Computed values

According to r2SCAN+U, NiFe2(PO4)2 [P21, monoclinic] has a computed least direct gap of 2.62 eV.